Computed values

With DFT (r2SCAN), we obtain for Ca3Mg intermetallic (#194) a DOS at E_F of 1.14 per eV per atom.
With DFT (r2SCAN), we obtain for CaPt2Al2 intermetallic (#139) a DOS at E_F of 0.39 per eV per atom.
With r2SCAN+rVV10, we obtain for the potassium iron phosphide KFeP (#129) a DOS at E_F of 0.56 per eV per atom.
Calculations on Sr2RhPt3Zn4 intermetallic (#115) with DFT (r2SCAN) yield a DOS at E_F of 0.29 per eV per atom.
Calculations on InTi4C2Te (#187) with DFT (r2SCAN) yield a DOS at E_F of 0.29 per eV per atom.
Calculations on Ba6Pt2AgAu intermetallic (#146) with DFT (r2SCAN) yield a DOS at E_F of 0.44 per eV per atom.
Calculations on LuRu (Pm-3m) with DFT (r2SCAN) yield a DOS at E_F of 0.79 per eV per atom.
With DFT (r2SCAN), we obtain for Hf6InSn intermetallic (#123) a DOS at E_F of 0.69 per eV per atom.
Calculations on Ti6ZnAl2 (C2/m) with DFT (r2SCAN) yield a DOS at E_F of 0.58 per eV per atom.
With DFT (r2SCAN), we obtain for the hafnium titanium nitride Hf2TiN2 (#62) a DOS at E_F of 0.35 per eV per atom.
With DFT (r2SCAN), we obtain for SrYIn intermetallic (#129) a DOS at E_F of 0.46 per eV per atom.
Calculations on Ag2La6CN (#14) with DFT (r2SCAN) yield a DOS at E_F of 0.84 per eV per atom.
Calculations on La3AgAl3Sn2 (P-62m) with DFT (r2SCAN) yield a DOS at E_F of 0.44 per eV per atom.
Calculations on Mg3Pt12Al intermetallic (#123) with DFT (r2SCAN) yield a DOS at E_F of 0.82 per eV per atom.
With DFT (r2SCAN), we obtain for Ba5Ag4Zn intermetallic (#123) a DOS at E_F of 0.91 per eV per atom.
Calculations on Al2GaRu2NiHf3 (#38) with DFT (r2SCAN) yield a DOS at E_F of 0.54 per eV per atom.
Calculations on Sc2AgZn16 intermetallic (#160) with DFT (r2SCAN) yield a DOS at E_F of 0.29 per eV per atom.
With DFT (r2SCAN), we obtain for YPd2In3 intermetallic (#71) a DOS at E_F of 0.49 per eV per atom.
With DFT (r2SCAN), we obtain for ScAgZn intermetallic (#194) a DOS at E_F of 0.52 per eV per atom.
Calculations on the barium iridium oxide Ba4Ir6O19 (#197) with DFT (r2SCAN) yield a DOS at E_F of 0.28 per eV per atom.
Calculations on ScHf2Sn2 (P4/mbm) with DFT (r2SCAN) yield a DOS at E_F of 0.72 per eV per atom.
With DFT (r2SCAN), we obtain for Y3Rh4In intermetallic (#123) a DOS at E_F of 0.41 per eV per atom.
With DFT (r2SCAN), we obtain for ZrTiCuIn intermetallic (#99) a DOS at E_F of 0.47 per eV per atom.
Calculations on HoPd3S4 (Pm-3n) with DFT (r2SCAN) yield a DOS at E_F of 0.42 per eV per atom.
Calculations on the barium rhodium antimonide BaRh6Sb4 (#187) with DFT (r2SCAN) yield a DOS at E_F of 0.55 per eV per atom.
Calculations on BaPd4In6 intermetallic (#187) with DFT (r2SCAN) yield a DOS at E_F of 0.33 per eV per atom.
Calculations on the cesium sodium silver fluoride CsNa4Ag3F12 (#204) with DFT (r2SCAN) yield a DOS at E_F of 0.76 per eV per atom.
Calculations on Y5IrZn4 intermetallic (#123) with DFT (r2SCAN) yield a DOS at E_F of 0.73 per eV per atom.
Calculations on MgMn2Au8 intermetallic (#12) with DFT (r2SCAN) yield a DOS at E_F of 0.29 per eV per atom.
With DFT (r2SCAN), we obtain for ordered Ca3Mg1.5Zn0.5 (#11) a DOS at E_F of 0.78 per eV per atom.
With DFT (r2SCAN), we obtain for V3Al intermetallic (#123) a DOS at E_F of 0.47 per eV per atom.
With DFT (r2SCAN), we obtain for Hf2Zr4Ti intermetallic (#12) a DOS at E_F of 1.37 per eV per atom.